{"formula": "orthorhombic TaCu", "sg": "No. 59", "xc": "DFT-r2SCAN", "real permittivity ε′ at 633 nm": 8.1, "imaginary part of the dielectric function at 633 nm": 26}
{"formula": "Rb2Sc2Bi2S", "sg": "I4/mmm", "xc": "r2SCAN+rVV10", "shear modulus [GPa]": 17.9, "modulus of elasticity in tension [GPa]": 44.9, "Poisson ratio": 0.26, "theoretical density [g cm⁻³]": 5.17, "bulk modulus B [GPa]": 27.8, "elastic anisotropy index Aᵁ": 3.6}
{"formula": "3C-SiC(001)–ErAu interface", "xc": "DFT-r2SCAN", "γ_int [J m-2]": 1.78}
{"formula": "monoclinic La4AsP2Te", "sg": "No. 10", "xc": "r2SCAN+rVV10", "hyperbolic window width [eV]": 0.00, "avg. Im ε_inter for λ from 800 to 2500 nm": 1.1}
{"formula": "orthorhombic RbVO2(SO4)", "sg": "No. 19", "xc": "DFT-r2SCAN", "remark": "signs depend on the cell's orientation", "second-harmonic generation coefficient d14 [pm/V]": -0.60}
{"formula": "Hf2S", "sg": "P63/mmc", "xc": "DFT-r2SCAN", "Hf–S nearest-neighbor distance [Å]": 2.63}
{"formula": "BaMg4Zn2", "sg": "Cmmm", "xc": "DFT-r2SCAN", "shear modulus [GPa]": 15.2, "modulus of elasticity in tension [GPa]": 40.2, "Poisson ratio": 0.32, "theoretical density [g cm⁻³]": 3.46, "bulk modulus B [GPa]": 36.8, "elastic anisotropy index Aᵁ": 4.5}
{"formula": "rhombohedral Y6WO12", "sg": "No. 148", "xc": "strained cells' levels (r2SCAN, without spin-orbit coupling)", "conduction-band deformation potential [eV]": 1.6}
{"formula": "rhombohedral ordered ZnTe0.5Se0.5", "sg": "No. 160", "case": "Se(Zn) center, 3a site, fractional coordinates 0, 0, 0, growth limit where the defect forms most readily", "xc": "r2SCAN+rVV10 with HSE06 band edges", "defect formation energy E^f for a mid-gap Fermi level [eV]": 2.55}
{"formula": "orthorhombic Na2CuZnF8", "sg": "No. 65", "xc": "DFT-r2SCAN", "average Bader charge of Na [e]": 0.91, "average Bader charge of Cu [e]": 1.80, "average Bader charge of Zn [e]": 1.67, "average Bader charge of F [e]": -0.66}
{"formula": "tetragonal iron(II) tantalate", "sg": "No. 136", "case": "at a temperature of 300 K", "xc": "r2SCAN+U", "lattice contribution to the thermal conductivity parallel to a [W/(m·K)]": 6.9, "κ_lat (b axis) [W/(m·K)]": 6.9, "lattice thermal conductivity along the c axis [W/(m·K)]": 5.9}
{"formula": "P-3m1 SiTe2(10-10) deposited on Fm-3m Cu(100), fit 4", "xc": "r2SCAN+rVV10", "ideal work of separation (W_sep) [J m-2]": 1.44, "shortest interfacial contact distance [Å]": 2.40, "contact potential Vc [eV]": 0.00404}